Simulation summary

Within r²SCAN, the Ba 3d core level of tetragonal Sn3PdBa (I4mm) (reference: barium, in space group 229) is found to have a core-level binding energy referenced to the Fermi level of 780.13 eV, a core-level shift of -0.37 eV, an initial-state component of the XPS chemical shift of -0.90 eV and a final-state relaxation component of ΔBE of 0.53 eV.
Within HSE06, the Zr 3d5/2 core level of FeB-type ZrSi is found to have a core-level binding energy referenced to the Fermi level of 178.12 eV.
The Ge 3d core level of tetragonal PdNiGe (P4/nmm) (reference: germanium, in space group 227) was studied in r²SCAN, where its core-level binding energy referenced to the Fermi level equals 29.17 eV, its core-level shift equals -0.19 eV, its initial-state component of the XPS chemical shift equals 0.14 eV and its final-state relaxation component of ΔBE equals -0.33 eV.
Within r²SCAN, the Si 2p core level of tetragonal Co2HfSi2 (I4/mmm) (reference: silicon, in space group 227) is found to have a core-level binding energy referenced to the Fermi level of 98.54 eV, a core-level shift of -0.25 eV, an initial-state component of the XPS chemical shift of -0.09 eV and a final-state relaxation component of ΔBE of -0.16 eV.
The Sb 3d core level of SrCu2Sb2 (P4/nmm) (reference: antimony, in space group 166) was studied in r²SCAN, where its core-level binding energy referenced to the Fermi level equals 527.65 eV, its core-level shift equals -0.55 eV, its initial-state component of the XPS chemical shift equals -0.64 eV and its final-state relaxation component of ΔBE equals 0.09 eV.
The Nb 3d core level of AlB2-type NbB2 (reference: niobium, in space group 229) was studied in r²SCAN, where its core-level binding energy referenced to the Fermi level equals 203.94 eV, its core-level shift equals 1.64 eV, its initial-state component of the XPS chemical shift equals 1.63 eV and its final-state relaxation component of ΔBE equals 0.02 eV.
Within r²SCAN, the O 1s core level of β-PbO2 (P4_2/mnm) (reference: IrO2, in space group 136) is found to have a core-level binding energy referenced to the Fermi level of 527.16 eV, a core-level shift of -2.84 eV, an initial-state component of the XPS chemical shift of -3.01 eV and a final-state relaxation component of ΔBE of 0.16 eV.
Within r²SCAN, the Ta 4f core level of orthorhombic MoW14Ta (Cmmm) (reference: tantalum, in space group 229) is found to have a core-level binding energy referenced to the Fermi level of 22.19 eV, a core-level shift of 0.59 eV, an initial-state component of the XPS chemical shift of 0.32 eV and a final-state relaxation component of ΔBE of 0.28 eV.
Within r²SCAN, the Ir 4f core level of tetragonal IrBa2O4 (I4/mmm) (reference: iridium, in space group 225) is found to have a core-level binding energy referenced to the Fermi level of 61.44 eV, a core-level shift of 0.64 eV, an initial-state component of the XPS chemical shift of 0.62 eV and a final-state relaxation component of ΔBE of 0.02 eV.
The Rh 3d core level of rhombohedral Rh2V3Nb3 (R32) (reference: rhodium, in space group 225) was studied in r²SCAN, where its core-level binding energy referenced to the Fermi level equals 307.70 eV, its core-level shift equals 0.50 eV, its initial-state component of the XPS chemical shift equals 0.25 eV and its final-state relaxation component of ΔBE equals 0.25 eV.
Within r²SCAN, the Ir 4f core level of IrIn3 (Pnma) (reference: iridium, in space group 225) is found to have a core-level binding energy referenced to the Fermi level of 59.91 eV, a core-level shift of -0.89 eV, an initial-state component of the XPS chemical shift of -1.16 eV and a final-state relaxation component of ΔBE of 0.27 eV.
Within r²SCAN, the Nb 3d core level of C15 Co2Nb (Fd-3m) (reference: niobium, in space group 229) is found to have a core-level binding energy referenced to the Fermi level of 202.86 eV, a core-level shift of 0.56 eV, an initial-state component of the XPS chemical shift of 0.63 eV and a final-state relaxation component of ΔBE of -0.07 eV.
The O 1s core level of cubic Cu3Ti3O (Fd-3m) (reference: IrO2, in space group 136) was studied in r²SCAN, where its core-level binding energy referenced to the Fermi level equals 532.21 eV, its core-level shift equals 2.21 eV, its initial-state component of the XPS chemical shift equals 1.61 eV and its final-state relaxation component of ΔBE equals 0.60 eV.
The V 2p core level of Heusler GaVRu2 (reference: vanadium, in space group 229) was studied in r²SCAN, where its core-level binding energy referenced to the Fermi level equals 513.76 eV, its core-level shift equals 1.66 eV, its initial-state component of the XPS chemical shift equals 1.66 eV and its final-state relaxation component of ΔBE equals 0.00 eV.
Within HSE06, the Ta 4f7/2 core level of tetragonal TaAs (I4_1md) (remark: The crystal has few states at the Fermi level, so the lifted electron may raise that level in the supercell, and the energy with it. In r2SCAN such crystals' lines lay up to 0.8 eV above those with the electron taken out) is found to have a core-level binding energy referenced to the Fermi level of 23.02 eV.